Calculated properties

tetragonal Nb$_4$GaAl (P4/mcc, No. 124) by DFT (r2SCAN) → hull distance 85 meV per atom, E$_{coh}$ 5.64 eV per atom, Fermi-level density of states 0.59 per eV per atom, bare linear specific-heat coefficient γ$_b$ 8.28 mJ/(mol K²), mass per unit volume 7.53 g cm⁻³
tetragonal TiPd$_3$Pt$_4$ (I4/mmm, No. 139) by DFT (r2SCAN) → hull distance 5 meV per atom, E$_{coh}$ 5.45 eV per atom, Fermi-level density of states 0.98 per eV per atom, bare linear specific-heat coefficient γ$_b$ 18.40 mJ/(mol K²), mass per unit volume 15.85 g cm⁻³, SOC-corrected formation energy -0.479 eV per atom
monoclinic La$_2$MgIr$_2$ (C2/c, No. 15) by DFT (r2SCAN) → hull distance 29 meV per atom, E$_{coh}$ 5.45 eV per atom, Fermi-level density of states 0.39 per eV per atom, bare linear specific-heat coefficient γ$_b$ 4.60 mJ/(mol K²), mass per unit volume 9.74 g cm⁻³, SOC-corrected formation energy -0.666 eV per atom
orthorhombic Ag$_5$Au (Cmmm, No. 65) by DFT (r2SCAN) → hull distance 3 meV per atom, E$_{coh}$ 3.00 eV per atom, Fermi-level density of states 0.24 per eV per atom, bare linear specific-heat coefficient γ$_b$ 3.42 mJ/(mol K²), mass per unit volume 11.77 g cm⁻³, SOC-corrected formation energy -0.037 eV per atom
Ba2Pd3Ga4Sn (P-4m2) by DFT (r2SCAN) → hull distance 74 meV per atom, E$_{coh}$ 3.74 eV per atom, Fermi-level density of states 0.55 per eV per atom, bare linear specific-heat coefficient γ$_b$ 13.0 mJ/(mol K²), mass per unit volume 7.40 g cm⁻³, SOC-corrected formation energy -0.634 eV per atom
cubic Cu$_3$Ge (copper germanide) (Fm$\bar{3}$m, No. 225) by DFT (r2SCAN) → hull distance 66 meV per atom, E$_{coh}$ 3.82 eV per atom, Fermi-level density of states 0.22 per eV per atom, bare linear specific-heat coefficient γ$_b$ 2.08 mJ/(mol K²), mass per unit volume 8.78 g cm⁻³
hexagonal ScRh$_6$SiP$_3$ (P$\bar{6}$, No. 174) by DFT (r2SCAN) → hull distance 5 meV per atom, E$_{coh}$ 5.68 eV per atom, Fermi-level density of states 0.57 per eV per atom, bare linear specific-heat coefficient γ$_b$ 14.7 mJ/(mol K²), mass per unit volume 8.43 g cm⁻³
monoclinic CaZnAl (C2/m, No. 12) by DFT (r2SCAN) → hull distance 4 meV per atom, E$_{coh}$ 2.72 eV per atom, Fermi-level density of states 0.44 per eV per atom, bare linear specific-heat coefficient γ$_b$ 3.15 mJ/(mol K²), mass per unit volume 3.41 g cm⁻³